First-principles data

Crystal, Symmetry, Theory, Result
O4 Sb1 Ti1, "P1̄, triclinic", DFT (r2SCAN), net magnetic moment 0.00 μB/formula unit
CaTi₇Co₁₆Ge₈ (calcium titanium cobalt germanide), "Fm3̄m, cubic", DFT (r2SCAN), total spin moment per formula unit 14.00 μB
C11b Cr₂Al, -, DFT (PBE), total magnetic moment 0.00 μB per formula unit
CsTiTe2, C2/c, sX-LDA, total magnetic moment 1.0 μB per formula unit